Simulation summary

DFT (LDA) gives Ge5 Pb1 (space group P2_1) a unit cell volume (Z = 2) of 261.7 Å³.